Simulation summary

formula & space group & method & remark & result \\
\hline
BaRh4Sb2O12 & I4/m & DFT (r2SCAN) & elastically unstable & C$_{11}$ 101 GPa; C$_{12}$ 197 GPa; C$_{13}$ 91.4 GPa; C$_{33}$ 362 GPa; C$_{44}$ 59.3 GPa; C$_{66}$ 32.4 GPa \\
Ca1 O7 Si2 V1 & No. 5 & r2SCAN+U & - & C$_{11}$ 318 GPa; C$_{12}$ 103 GPa; C$_{13}$ 120 GPa; C$_{22}$ 208 GPa; C$_{23}$ 124 GPa; C$_{33}$ 251 GPa \\
Bi2 O6 Sc1 Sr1 & No. 146 & DFT (r2SCAN) & - & C$_{11}$ 173 GPa; C$_{12}$ 123 GPa; C$_{13}$ 82.0 GPa; C$_{33}$ 121 GPa; C$_{44}$ 39.2 GPa; C$_{14}$ -9.3 GPa \\
As2 Ca1 Sr1 Zn1 & No. 36 & r2SCAN+rVV10 and r2SCAN & - & C$_{44}$ 28.7 GPa; C$_{55}$ 41.2 GPa; C$_{66}$ 49.1 GPa \\
ZnAl2TeSe3 & P1 & r2SCAN+rVV10 & - & C$_{11}$ 65.9 GPa; C$_{12}$ 32.1 GPa; C$_{13}$ 35.3 GPa; C$_{22}$ 63.8 GPa; C$_{23}$ 34.9 GPa; C$_{33}$ 67.3 GPa \\
V4Al23 & P63/mmc & DFT (r2SCAN) & - & C$_{11}$ 208 GPa; C$_{12}$ 54.0 GPa; C$_{13}$ 58.9 GPa; C$_{33}$ 213 GPa; C$_{44}$ 53.9 GPa \\
B1 Pt8 Y2 & No. 38 & DFT (r2SCAN) & - & C$_{11}$ 321 GPa; C$_{12}$ 159 GPa; C$_{13}$ 130 GPa; C$_{22}$ 230 GPa; C$_{23}$ 150 GPa; C$_{33}$ 243 GPa \\
Ca1 P3 & No. 12 & DFT (r2SCAN) & elastically unstable & C$_{44}$ -4.3 GPa; C$_{55}$ 42.3 GPa; C$_{66}$ 49.4 GPa; C$_{15}$ -3.5 GPa; C$_{25}$ 5.5 GPa; C$_{35}$ 15.4 GPa \\
Ni3 Pt2 & No. 6 & DFT (r2SCAN) & - & C$_{11}$ 365 GPa; C$_{12}$ 142 GPa; C$_{13}$ 131 GPa; C$_{22}$ 378 GPa; C$_{23}$ 156 GPa; C$_{33}$ 348 GPa \\
Ru1 Sc3 Si3 & No. 12 & DFT (r2SCAN) & - & C$_{11}$ 224 GPa; C$_{12}$ 80.2 GPa; C$_{13}$ 52.1 GPa; C$_{22}$ 212 GPa; C$_{23}$ 79.4 GPa; C$_{33}$ 242 GPa \\
Ag2 Cr3 Ni1 Se8 & No. 166 & DFT (r2SCAN) & - & C$_{11}$ 98.5 GPa; C$_{12}$ 61.1 GPa; C$_{13}$ 60.1 GPa; C$_{33}$ 102 GPa; C$_{44}$ 14.8 GPa; C$_{14}$ 2.0 GPa \\
Pd1 Rh3 Te8 & No. 12 & r2SCAN+rVV10 & - & C$_{11}$ 66.2 GPa; C$_{12}$ 35.5 GPa; C$_{13}$ 36.6 GPa; C$_{22}$ 117 GPa; C$_{23}$ 57.7 GPa; C$_{33}$ 123 GPa \\
Ti5Mo & P-1 & DFT (r2SCAN) & - & C$_{24}$ -0.5 GPa; C$_{25}$ 0.9 GPa; C$_{26}$ -2.7 GPa; C$_{34}$ 3.1 GPa; C$_{35}$ -4.3 GPa; C$_{36}$ 1.5 GPa \\
La3YPt4 & P-1 & DFT (r2SCAN) & - & C$_{11}$ 141 GPa; C$_{12}$ 69.6 GPa; C$_{13}$ 75.3 GPa; C$_{22}$ 141 GPa; C$_{23}$ 77.3 GPa; C$_{33}$ 120 GPa \\
Al1 Pt7 & No. 225 & DFT (r2SCAN) & - & C$_{11}$ 332 GPa; C$_{12}$ 221 GPa; C$_{44}$ 76.3 GPa \\
B6 Ce1 Cr2 & No. 71 & DFT (r2SCAN) & - & C$_{44}$ 241 GPa; C$_{55}$ 242 GPa; C$_{66}$ 242 GPa \\
Cr1 Hg1 O6 Pb2 & No. 2 & r2SCAN+rVV10 & - & C$_{24}$ 3.1 GPa; C$_{25}$ 2.8 GPa; C$_{26}$ -18.1 GPa; C$_{34}$ 6.0 GPa; C$_{35}$ 8.9 GPa; C$_{36}$ 1.6 GPa \\
ScPd4Sn & C2/m & DFT (r2SCAN) & - & C$_{11}$ 200 GPa; C$_{12}$ 137 GPa; C$_{13}$ 106 GPa; C$_{22}$ 177 GPa; C$_{23}$ 148 GPa; C$_{33}$ 178 GPa \\
Ag2 As1 Cu1 O4 & No. 1 & DFT (r2SCAN) & - & C$_{45}$ 7.6 GPa; C$_{46}$ -2.2 GPa; C$_{56}$ -4.7 GPa \\
Al3 Cu1 Pt1 & No. 11 & DFT (r2SCAN) & - & C$_{46}$ 4.9 GPa \\
Ir1 Mo1 Rh4 & No. 65 & DFT (r2SCAN) & - & C$_{11}$ 459 GPa; C$_{12}$ 211 GPa; C$_{13}$ 214 GPa; C$_{22}$ 465 GPa; C$_{23}$ 200 GPa; C$_{33}$ 465 GPa \\
Ni2GaSbO6 & R3 & r2SCAN+U & - & C$_{11}$ 345 GPa; C$_{12}$ 152 GPa; C$_{13}$ 132 GPa; C$_{33}$ 308 GPa; C$_{44}$ 93.7 GPa; C$_{14}$ 8.3 GPa \\
Br8 Cd1 Fe2 & No. 12 & r2SCAN+U+rVV10 & - & C$_{11}$ 19.6 GPa; C$_{12}$ 9.1 GPa; C$_{13}$ 7.1 GPa; C$_{22}$ 13.9 GPa; C$_{23}$ 5.7 GPa; C$_{33}$ 32.4 GPa \\
Sc6NbAl5 & Immm & DFT (r2SCAN) & - & C$_{44}$ 84.7 GPa; C$_{55}$ 20.2 GPa; C$_{66}$ 80.1 GPa \\